Task: estimate the LDA (VWN) result for B1 tantalum carbide (pressurized to 2 GPa).
Answer: density of states within about 0.2 eV of the Fermi energy 0.309 states/eV per atom and ⟨v_F⟩ 9.734 10⁵ m/s

Task: estimate the PBEsol result for Li2CuAs (space group P63/mmc).
Answer: density of states within about 0.2 eV of the Fermi energy 0.084 states/eV per atom, G_H 41.03 GPa, VRH-averaged elastic modulus E 99.47 GPa, elastic stiffness constant C11 159.1 GPa, elastic stiffness constant C12 49.84 GPa and elastic stiffness constant C13 12.04 GPa

Q: What does PBE give for CsBi (space group P4/mmm)?
A: The density of states within about 0.2 eV of the Fermi energy is 0.487 states/eV per atom and the ⟨v_F⟩ is 8.049 10⁵ m/s.

Task: estimate the PBEsol result for MgPdBi (space group F-43m).
Answer: density of states within about 0.2 eV of the Fermi energy 0.379 states/eV per atom, ⟨v_F⟩ 8.535 10⁵ m/s, G_H 27.86 GPa, VRH-averaged elastic modulus E 74.89 GPa, elastic stiffness constant C11 115.9 GPa and elastic stiffness constant C12 62.28 GPa

Q: What does PW91 give for Cd3PSb (space group P3m1) (pressurized to 2 GPa)?
A: The density of states within about 0.2 eV of the Fermi energy is 0.270 states/eV per atom.

Task: estimate the PBEsol result for CsCl-type LiAg (space group Pm-3m).
Answer: density of states within about 0.2 eV of the Fermi energy 0.298 states/eV per atom, ⟨v_F⟩ 10.11 10⁵ m/s, G_H 14.06 GPa, VRH-averaged elastic modulus E 38.63 GPa, elastic stiffness constant C11 54.26 GPa and elastic stiffness constant C12 49.34 GPa

Task: estimate the revPBE+SOC result for TiNbWAl5 (space group P4/mmm).
Answer: density of states within about 0.2 eV of the Fermi energy 0.497 states/eV per atom

Q: What does PBEsol give for ZnLa (space group Pm-3m) (cell parameters taken from MgLa)?
A: The density of states within about 0.2 eV of the Fermi energy is 1.198 states/eV per atom, the ⟨v_F⟩ is 3.305 10⁵ m/s, the G_H is 19.88 GPa, the VRH-averaged elastic modulus E is 46.92 GPa, the elastic stiffness constant C11 is 45.15 GPa and the elastic stiffness constant C12 is 14.10 GPa.